Simulation summary

GeC in P6_3/mmc, no. 194 | PBE+D3(BJ) | volume of the unit cell (Z = 2): 70.43 Å³
KVSiO4 in P63 | PBE+U | conventional cell volume (Z = 2): 232.3 Å³